1. LaBiS (P4/nmm): r2SCAN highest phonon energy 32 meV
2. LaPdAg2 (Cmcm): r2SCAN highest phonon energy 20 meV
3. LaPtAuGa2 (P4/nmm): PBEsol with spin–orbit coupling highest phonon energy 28 meV
4. zinc-blende InP, holes in the valence band: PBEsol on HSE06 bands with spin–orbit coupling highest phonon energy 42 meV
5. r-TiAl2: r2SCAN highest phonon energy 49 meV
6. C14 CeOs2 (P63/mmc): PBEsol with spin–orbit coupling highest phonon energy 28 meV